Calculations on C3 Li1 N3 O3 Sr1 [C2/c] (T/K = 300) with DFT (r2SCAN) yield a 50% thermal conductivity accumulation frequency of 63 cm^-1 and a 90% thermal conductivity accumulation frequency of 163 cm^-1.

Calculations on Cu1 Ga5 S8 [P-42m] (T/K = 300) with DFT (r2SCAN) yield a 50% thermal conductivity accumulation frequency of 42 cm^-1 and a 90% thermal conductivity accumulation frequency of 101 cm^-1.

With DFT (r2SCAN), we obtain for Cu3 Sn1 [P6<sub>3</sub>/mmc] (T/K = 300) a 50% thermal conductivity accumulation frequency of 51 cm^-1 and a 90% thermal conductivity accumulation frequency of 147 cm^-1.

With r2SCAN+U, we obtain for gillespite II (BaFeSi<sub>4</sub>O<sub>10</sub>) (T/K = 300) a 90% thermal conductivity accumulation frequency of 553 cm^-1.

Calculations on MnRh2S4 [Fd-3m] (at 600 K) with DFT (r2SCAN) yield a 50% thermal conductivity accumulation frequency of 61 cm^-1 and a 90% thermal conductivity accumulation frequency of 120 cm^-1.

With DFT (r2SCAN), we obtain for Ba1 O8 Si1 V2 [P-3] (T/K = 600) a 50% thermal conductivity accumulation frequency of 144 cm^-1 and a 90% thermal conductivity accumulation frequency of 477 cm^-1.

Calculations on Al2 F9 In1 [P321] (T/K = 600) with DFT (r2SCAN) yield a 50% thermal conductivity accumulation frequency of 66 cm^-1 and a 90% thermal conductivity accumulation frequency of 376 cm^-1.

With r2SCAN+U, we obtain for CoVO4 [Cmcm] (at 300 K) a 50% thermal conductivity accumulation frequency of 100 cm^-1 and a 90% thermal conductivity accumulation frequency of 266 cm^-1.

With DFT (r2SCAN), we obtain for dehydrated dioptase (copper(II) metasilicate) (T/K = 600) a 50% thermal conductivity accumulation frequency of 56 cm^-1 and a 90% thermal conductivity accumulation frequency of 178 cm^-1.

With DFT (r2SCAN), we obtain for O10 Te2 V2 Zn1 [P-1] (T/K = 300) a 50% thermal conductivity accumulation frequency of 63 cm^-1 and a 90% thermal conductivity accumulation frequency of 346 cm^-1.

With DFT (r2SCAN), we obtain for B3 Be2 K1 O7 [C2/c] (T/K = 600) a 50% thermal conductivity accumulation frequency of 97 cm^-1 and a 90% thermal conductivity accumulation frequency of 650 cm^-1.

Calculations on Hf3 O8 Sn1 [P2] (T/K = 300) with DFT (r2SCAN) yield a 50% thermal conductivity accumulation frequency of 63 cm^-1 and a 90% thermal conductivity accumulation frequency of 216 cm^-1.